Computed values

G₀W₀@r2SCAN run on β-MnO2, start: r²SCAN finished: splitting of the conduction edge between the spins by G0W0 from r2SCAN = 0.00 eV, splitting of the valence edge between the spins by G0W0 from r2SCAN = 0.00 eV